First-principles data

| compound | symmetry | measured | theory | remark | energy of formation [eV per atom] |
|---|---|---|---|---|---|
| NaLaGe | Pnma | - | r²SCAN | - | -0.58 |
| NiCsI3 | P63/mmc | - | r²SCAN+rVV10 | - | -0.92 |
| In4NiSr | Cmcm | - | r²SCAN | - | -0.40 |
| Ra2ZrSe4 | Pnma | - | r²SCAN+rVV10 | - | -1.95 |
| PdBe5 | F-43m | - | r²SCAN | doubtful: it includes the strain energy of another functional's geometry | -0.32 |
| U4O11 | C2/m | - | r²SCAN+U | - | -3.26 |
| Tl2YNa | Fm-3m | - | r²SCAN | - | -0.32 |
| barium calcium carbonate | R3 | - | HSE | - | -2.35 |
| VWO4 | Cmmm | - | GGA-PBE | - | -2.15 |
| In2YbSe4 | Cccm | - | r²SCAN+rVV10 | - | -1.10 |
| HfNi2Te2 | P-3m1 | - | r²SCAN+rVV10 | - | -0.50 |
| V2BeO4 | P21/c | - | r²SCAN+U | - | -2.66 |
| K3Sb2 | C2/m | - | r²SCAN+rVV10 | - | -0.53 |
| CoCr | P4/mmm | - | GGA-PBE | - | 0.04 |
| Co4SiP | Pmn21 | - | r²SCAN | - | -0.34 |
| InLa2Ge2 | P4/mbm | - | r²SCAN | - | -0.87 |
| magnesium fluoride | Pnma | MgF2 (P42/mnm): formation enthalpy = -1124 kJ/mol (298 K, fluorine bomb calorimetry) | GGA-PBE | - | -3.47 |
| barium zinc fluoride | Cmc21 | - | r²SCAN+rVV10 | - | -3.45 |
| InHo2Li | Fm-3m | - | r²SCAN | - | -0.35 |
| Ni7In2Si8O26 | P1 | - | r²SCAN+U | - | -2.33 |
| yttrium monocarbide | Fm-3m | - | r²SCAN | - | -0.08 |
| CaY3Si4C2 | P2/m | - | r²SCAN | - | -0.58 |
| LuAcO3 | Imma | - | DFT-LDA | - | -3.78 |
| Cr2Al3Co3O12 | R-3 | - | r²SCAN+U | - | -2.28 |